P on the Si site paired with B on the Si site in HfSiO₄ (space group I4₁/amd, #141) was studied in r²SCAN (remark: some electrons of B_Si–P_Si(-4) may be the host's own; B_Si–P_Si(-4) may not be converged), where its metastable transition level above valence band (-3/-4) equals 5.13 eV. Within HSE06 + SOC, the AlₓGa₁₋ₓSb (x = 0.125)–InAs heterointerface on a (001) InAs substrate is found to have an electron barrier from the first layer into the second of -0.991 eV, a hole barrier from the first layer into the second of 0.558 eV, a computed first layer's gap of 0.733 eV and a computed second layer's gap of 0.300 eV.